r2SCAN meta-GGA run on AlZn2Ta (P4/mmm) finished: V/N = 15 Å³ per atom
PET-OMat-S (machine-learned potential) run on wurtz-stannite ZnAg2SiS4 finished: formation energy = -0.5 eV per atom
HSE06 hybrid DFT run on V2CaO5 (Pmmn) finished: computed minimum direct band gap = 3.34 eV
HSE06 hybrid DFT run on MoHfMgO6 (P42nm), vacant Hf site (remark: further charges may be stable) finished: E(+/4−) - E_VBM = 1.22 eV, E_CBM - E(+/4−) = 1.86 eV
r2SCAN meta-GGA run on NpLi3S4 (P2/c) finished: 11 component of the elastic stiffness tensor in Voigt notation = 67.2 GPa, 12 component of the elastic stiffness tensor in Voigt notation = 24.6 GPa, 13 component of the elastic stiffness tensor in Voigt notation = 25.0 GPa, 22 component of the elastic stiffness tensor in Voigt notation = 70.7 GPa, 23 component of the elastic stiffness tensor in Voigt notation = 24.0 GPa, 33 component of the elastic stiffness tensor in Voigt notation = 84.6 GPa
HSE06 hybrid DFT run on AlAg2Sr (R3m) finished: DOS within ~0.2 eV of EF = 0.443 states/eV per atom, Fermi velocity averaged over the Fermi surface = 7.635 10⁵ m/s
r2SCAN meta-GGA run on SrCu4P2 (P42/mnm) finished: avg. Im ε_inter for λ from 800 to 2500 nm = 14
r2SCAN meta-GGA run on Pt2Rh3Fe (P4/mmm) finished: abs(m_spin) on Fe (SOC) = 3.23 Bohr magnetons, abs(m_spin) on Pt (SOC) = 0.17 Bohr magnetons, total spin magnetization with SOC = 0.97 μB per formula unit
r2SCAN meta-GGA run on PaThN3 (Pnma) finished: electric field gradient Vzz at Th = -40.5 ×10²¹ V/m², asymmetry parameter of the electric field gradient at Th = 0.64, magnitude of CQ(Th) = 3047 MHz, highest NQR transition frequency for Th = 855 MHz, electric field gradient Vzz at Pa = 21.2 ×10²¹ V/m², asymmetry parameter of the electric field gradient at Pa = 0.73
r2SCAN meta-GGA run on Al2Au2Ca (I4/mmm) finished: R at λ = 450 nm = 59 %, R at λ = 550 nm = 59 %, R at λ = 633 nm = 74 %, R at λ = 650 nm = 75 %
r2SCAN+rVV10 with HSE06 band edges run on tetragonal HgCdTe2(112) [zincblende (110)]/cubic BeSe(110) heterojunction finished: valence band step from BeSe to HgCdTe2 = 0.92 eV, conduction band step from BeSe to HgCdTe2 = -1.98 eV
r2SCAN meta-GGA run on NiPdTe2 (P-1) finished: 3d-projected local density of states at the Fermi level per eV per nickel atom = 0.52, 4d-projected local density of states at the Fermi level per eV per palladium atom = 0.30, 5s-projected local density of states at the Fermi level per eV per tellurium atom = 0.027, 5p-projected local density of states at the Fermi level per eV per tellurium atom = 0.45